Calculated properties

formula  space group  system  method  result  observed
HfRuP  P6̄2m, #189  -  r2SCAN, for the best-conducting or the mean polarisation  E_pl of the lowest plasmon mode (best-conducting or average polarization) 21.82 eV  -
MgO  Fm3̄m, #225  under uniaxial strain of +0.8% in the [001] direction  HSE06@PBE  calculated band gap 6.5 eV  unstrained MgO (NaCl type, Fm-3m): band gap 8.0 eV